| formula | space group | functional | result |
|---|---|---|---|
| HfVF6 | Fm-3m, no. 225 | r2SCAN+U | modulus of rigidity 35.5 GPa; elastic modulus 93.2 GPa; Poisson's ratio σ 0.31; theoretical density 4.22 g/cm^3; incompressibility K 83.2 GPa; universal anisotropy index (5G_V/GR + KV/KR − 6) 7.2 |
| InAsO4 | I41/amd | r2SCAN meta-GGA | modulus of rigidity 60.8 GPa; elastic modulus 161 GPa; Poisson's ratio σ 0.32; theoretical density 5.82 g/cm^3; incompressibility K 144 GPa; universal anisotropy index (5G_V/GR + KV/KR − 6) 1.3 |
| Mg3PdGa3 | C2/m | r2SCAN meta-GGA | modulus of rigidity 35.1 GPa; elastic modulus 89.3 GPa; Poisson's ratio σ 0.27; theoretical density 5.14 g/cm^3; incompressibility K 60.8 GPa; universal anisotropy index (5G_V/GR + KV/KR − 6) 1.0 |
| SrTi4(PO4)6 | R-3, no. 148 | r2SCAN meta-GGA | modulus of rigidity 55.2 GPa; elastic modulus 130 GPa; Poisson's ratio σ 0.18; theoretical density 3.11 g/cm^3; incompressibility K 62.7 GPa; universal anisotropy index (5G_V/GR + KV/KR − 6) 0.70 |
| Cd2B2O5 | P-1, no. 2 | r2SCAN meta-GGA | modulus of rigidity 33.0 GPa; elastic modulus 90.0 GPa; Poisson's ratio σ 0.36; theoretical density 5.14 g/cm^3; incompressibility K 101 GPa; universal anisotropy index (5G_V/GR + KV/KR − 6) 1.6 |
| ScIrO4 | P21/c, no. 14 | r2SCAN meta-GGA | modulus of rigidity 73.8 GPa; elastic modulus 196 GPa; Poisson's ratio σ 0.33; theoretical density 7.46 g/cm^3; incompressibility K 192 GPa; universal anisotropy index (5G_V/GR + KV/KR − 6) 0.65 |
| Ti3TcRh2 | P4/mmm, no. 123 | r2SCAN meta-GGA | modulus of rigidity 78 GPa; elastic modulus 209 GPa |
| Ti3CrAl2 | P-3m1, no. 164 | r2SCAN meta-GGA | modulus of rigidity 72 GPa; elastic modulus 184 GPa |
| C3H7O2N | P-1 | r2SCAN+rVV10 | modulus of rigidity 4.9 GPa; elastic modulus 12.8 GPa; Poisson's ratio σ 0.31; theoretical density 1.31 g/cm^3; incompressibility K 9.9 GPa; universal anisotropy index (5G_V/GR + KV/KR − 6) 5.9 |
| Ir2Cu3Zn3 | Pmmm, no. 47 | r2SCAN meta-GGA | modulus of rigidity 54.1 GPa; elastic modulus 148 GPa; Poisson's ratio σ 0.37; theoretical density 12.4 g/cm^3; incompressibility K 189 GPa; universal anisotropy index (5G_V/GR + KV/KR − 6) 10 |
| Hf2AlGe4 | P-4m2, no. 115 | r2SCAN meta-GGA | modulus of rigidity 61.3 GPa; elastic modulus 155 GPa; Poisson's ratio σ 0.26; theoretical density 8.60 g/cm^3; incompressibility K 108 GPa; universal anisotropy index (5G_V/GR + KV/KR − 6) 0.67 |
| Nb13VAlB30 | P-6m2, no. 187 | r2SCAN meta-GGA | modulus of rigidity 203 GPa; elastic modulus 492 GPa |
| TaVFe4 | F-43m, no. 216 | r2SCAN meta-GGA | modulus of rigidity 92 GPa; elastic modulus 230 GPa |
| ScZr3In4 | P4/mmm, no. 123 | r2SCAN meta-GGA | modulus of rigidity 52.7 GPa; elastic modulus 133 GPa; Poisson's ratio σ 0.26; theoretical density 7.34 g/cm^3; incompressibility K 92.6 GPa; universal anisotropy index (5G_V/GR + KV/KR − 6) 0.58 |
| Y2Rh4GaGe3 | P-4m2, no. 115 | r2SCAN meta-GGA | modulus of rigidity 37.3 GPa; elastic modulus 103 GPa; Poisson's ratio σ 0.39; theoretical density 8.32 g/cm^3; incompressibility K 151 GPa; universal anisotropy index (5G_V/GR + KV/KR − 6) 0.22 |
| LaCrWO6 | P-31c, no. 163 | r2SCAN+U | modulus of rigidity 54.9 GPa; elastic modulus 147 GPa; Poisson's ratio σ 0.34; theoretical density 6.55 g/cm^3; incompressibility K 144 GPa; universal anisotropy index (5G_V/GR + KV/KR − 6) 0.89 |
| Y2CuFeO6 | P21/c, no. 14 | r2SCAN+U | modulus of rigidity 87.4 GPa; elastic modulus 227 GPa; Poisson's ratio σ 0.30; theoretical density 5.93 g/cm^3; incompressibility K 190 GPa; universal anisotropy index (5G_V/GR + KV/KR − 6) 0.12 |
| La4Al2O | I4/mmm, no. 139 | r2SCAN+rVV10 | modulus of rigidity 22 GPa; elastic modulus 57 GPa |
| Ti11Se4 | C2/m, no. 12 | r2SCAN meta-GGA | modulus of rigidity 71 GPa; elastic modulus 179 GPa |
| Ba3Ta2S8 | R-3m, no. 166 | r2SCAN+rVV10 | modulus of rigidity 17.3 GPa; elastic modulus 45.8 GPa; Poisson's ratio σ 0.32; theoretical density 4.73 g/cm^3; incompressibility K 41.8 GPa; universal anisotropy index (5G_V/GR + KV/KR − 6) 0.47 |
| FeCo3Ge | Cmcm | r2SCAN meta-GGA | modulus of rigidity 97 GPa |
| MgZn2O3 | Immm, no. 71 | r2SCAN meta-GGA | modulus of rigidity 90 GPa; elastic modulus 231 GPa |
| Sr6Au2Ga | Fmmm, no. 69 | r2SCAN+rVV10 | modulus of rigidity 14.3 GPa; elastic modulus 35.9 GPa; Poisson's ratio σ 0.26; theoretical density 5.10 g/cm^3; incompressibility K 24.1 GPa; universal anisotropy index (5G_V/GR + KV/KR − 6) 0.40 |
| SeS2 | P1, no. 1 | r2SCAN+rVV10 | modulus of rigidity 5.9 GPa; elastic modulus 14.9 GPa; Poisson's ratio σ 0.26; theoretical density 2.81 g/cm^3; incompressibility K 10.2 GPa; universal anisotropy index (5G_V/GR + KV/KR − 6) 2.4 |
| Tb3FeAlS7 | P63 | r2SCAN meta-GGA | modulus of rigidity 34.3 GPa; elastic modulus 88.1 GPa; Poisson's ratio σ 0.28; theoretical density 5.27 g/cm^3; incompressibility K 67.9 GPa; universal anisotropy index (5G_V/GR + KV/KR − 6) 0.03 |
| TlScSe2 | R-3m, no. 166 | r2SCAN+rVV10 | modulus of rigidity 30 GPa; elastic modulus 75 GPa |
| LaBi2O6 | P-31m, no. 162 | r2SCAN meta-GGA | modulus of rigidity 42.2 GPa; elastic modulus 112 GPa; Poisson's ratio σ 0.33; theoretical density 7.51 g/cm^3; incompressibility K 102 GPa; universal anisotropy index (5G_V/GR + KV/KR − 6) 0.77 |
| La4AgTe3 | P2/c, no. 13 | r2SCAN meta-GGA | modulus of rigidity 22 GPa; elastic modulus 58 GPa |
| Bi3Ta4SbO16 | P2/c | r2SCAN meta-GGA | modulus of rigidity 50 GPa; elastic modulus 130 GPa |
| L10 VRh | - | r2SCAN meta-GGA | modulus of rigidity 99.0 GPa; elastic modulus 263 GPa; Poisson's ratio σ 0.33; theoretical density 9.53 g/cm^3; incompressibility K 254 GPa; universal anisotropy index (5G_V/GR + KV/KR − 6) 1.1 |
| Pt8In2P | P4/mmm | r2SCAN meta-GGA | modulus of rigidity 68 GPa; elastic modulus 185 GPa |
| SrAlSiN3 | Pmc21, no. 26 | r2SCAN meta-GGA | modulus of rigidity 103 GPa; elastic modulus 257 GPa |